Calculated properties

crystal & symmetry & method & mean distance from Ta to its 4 nearest neighbours [Å] & mean distance from Nb to its 4 nearest neighbours [Å] \\
\hline
Y2TaNbO8 & C2 & DFT-r2SCAN & 1.904 & 1.892 \\